Calculated properties

1. ErCoGa5 in No. 123: r²SCAN (remark: 4f levels left out) theoretical E_gap 0.00 eV
2. BaHfAsPO8 in No. 8, (100) biaxial strain, ε = +0.8%: B3LYP theoretical E_gap 6.69 eV
3. InVO4 in No. 141: an optimally tuned hybrid with spin-orbit coupling theoretical E_gap 4.56 eV
4. Ba4InTaO8 in No. 65: HSE06 theoretical E_gap 4.87 eV
5. GaAlBP3 in C2221, on the lattice of GaAlBAs3: HSE06 theoretical E_gap 2.08 eV
6. K3DySb2O6 in No. 164: HSE06 (remark: 4f levels left out) theoretical E_gap 3.82 eV
7. Sc2AgZn in Pmma: r²SCAN theoretical E_gap 0.00 eV
8. Ge2Ga2S5 in P-3m1: N12-SX theoretical E_gap 0.00 eV
9. Ca2O2BrCl2 in C2/m: r²SCAN theoretical E_gap 0.00 eV
10. PtRh3 in No. 25: HSE06 theoretical E_gap 0.00 eV
11. MgYNiCu in No. 216: LDA theoretical E_gap 0.00 eV
12. BaAu2Sn2 in No. 11: HSE06 theoretical E_gap 0.00 eV